Calculated properties

At the PBEsol+DMFT level, CrIrTe (#63) shows an electronic heat capacity coefficient γ of 3.435 mJ/(mol K²). According to PBEsol+DMFT, the (100) facet of Pd5Ni7 (#12) (d_slab = 5.8 Å) has an electronic heat capacity coefficient γ of 238.9 mJ/(mol K²). According to PBEsol+DMFT, VRuCoGa (F-43m) has an electronic heat capacity coefficient γ of 28.948 mJ/(mol K²). According to PBEsol+DMFT, the (100) facet of TiVN (#129) (d_slab = 4.5 Å) has an electronic heat capacity coefficient γ of 5.778 mJ/(mol K²). At the PBEsol+DMFT level, VRe8 (#139) shows an electronic heat capacity coefficient γ of 21.690 mJ/(mol K²). At the PBEsol+DMFT level, Sc2TiZnN (P4/mmm) (-1.5% uniaxial strain along [001]) shows an electronic heat capacity coefficient γ of 6.495 mJ/(mol K²). According to PBEsol+DMFT, the (0001) facet of Fe2Co3 (#166) (d_slab = 10.1 Å) (remark: not the ground state) has an electronic heat capacity coefficient γ of 85.50 mJ/(mol K²). At the PBEsol+DMFT level, YRu2P2 (I4/mmm) (+3.38% shear strain between [100] and [001]) shows an electronic heat capacity coefficient γ of 4.740 mJ/(mol K²). According to PBEsol+DMFT, Mo4Zr (#87) has an electronic heat capacity coefficient γ of 6.900 mJ/(mol K²). According to PBEsol+DMFT, the (010) facet of Co4Ni (#71) (d_slab = 3.5 Å) has an electronic heat capacity coefficient γ of 236.00 mJ/(mol K²). According to PBEsol+DMFT, a (100) slab of FeGe2 (iron digermanide) (thickness ≈ 9 Å) has an electronic heat capacity coefficient γ of 21.873 mJ/(mol K²). According to PBEsol+DMFT, LaVN2 (#123) has an electronic heat capacity coefficient γ of 1.996 mJ/(mol K²). At the PBEsol+DMFT level, Ti3Ag3Au (#63) (Cmcm-type order, 44% pairs of dissimilar atoms) shows an electronic heat capacity coefficient γ of 23.800 mJ/(mol K²). At the PBEsol+DMFT level, NbTiPt6 (#123) shows an electronic heat capacity coefficient γ of 23.664 mJ/(mol K²). At the PBEsol+DMFT level, VAu2 (#12) shows an electronic heat capacity coefficient γ of 17.085 mJ/(mol K²). At the PBEsol+DMFT level, the (001) facet of Cr3Co (#63) (d_slab = 8.0 Å) shows an electronic heat capacity coefficient γ of 38.344 mJ/(mol K²). According to PBEsol+DMFT, YNi6P4 (#187) has an electronic heat capacity coefficient γ of 10.99 mJ/(mol K²). At the PBEsol+DMFT level, HfVGa (#129) shows an electronic heat capacity coefficient γ of 7.908 mJ/(mol K²). At the PBEsol+DMFT level, Ni6Pd2Sn3Sb (#25) shows an electronic heat capacity coefficient γ of 20.58 mJ/(mol K²). At the PBEsol+DMFT level, MoTa3Co7Cu (#156) shows an electronic heat capacity coefficient γ of 76.08 mJ/(mol K²). According to PBEsol+DMFT, Cr2TaWN4 (#156) has an electronic heat capacity coefficient γ of 10.696 mJ/(mol K²). At the PBEsol+DMFT level, the (10-10) surface of CoAl3 (P-3m1) (14.6 Å film) shows an electronic heat capacity coefficient γ of 8.296 mJ/(mol K²). At the PBEsol+DMFT level, Ca2Ni2Al (#71) shows an electronic heat capacity coefficient γ of 6.960 mJ/(mol K²). At the PBEsol+DMFT level, Co3AgAu2Sb6 (#148) shows an electronic heat capacity coefficient γ of 26.47 mJ/(mol K²). At the PBEsol+DMFT level, TiCr2AlC2 (P63/mmc) shows an electronic heat capacity coefficient γ of 17.202 mJ/(mol K²). According to PBEsol+DMFT, LaZrPd2Ge2 (P-3m1) has an electronic heat capacity coefficient γ of 7.170 mJ/(mol K²). According to PBEsol+DMFT, Ti2SnN (#194) has an electronic heat capacity coefficient γ of 9.396 mJ/(mol K²). According to PBEsol+DMFT, CoCu2In2 (#156) has an electronic heat capacity coefficient γ of 13.355 mJ/(mol K²). According to PBEsol+DMFT, the (110) facet of RuFeIr4 (#47) (d_slab = 6.5 Å) has an electronic heat capacity coefficient γ of 56.886 mJ/(mol K²). At the PBEsol+DMFT level, a (010) slab of MnB4 (manganese tetraboride) (≈11 Å thick, B → C substitution at the outermost B sites) shows an electronic heat capacity coefficient γ of 10.760 mJ/(mol K²). According to PBEsol+DMFT, Ba2CoAgC (#123) (external pressure of 3 GPa) has an electronic heat capacity coefficient γ of 15.275 mJ/(mol K²). At the PBEsol+DMFT level, Fe3AlSi2 (#123) shows an electronic heat capacity coefficient γ of 10.902 mJ/(mol K²).